DFT results

Q: What does r2SCAN+U give for the magnesium indium uranium chloride MgInUCl6 in P-31c?
A: The energy above hull is 54 meV/atom and the density is 3.47 g/cm³.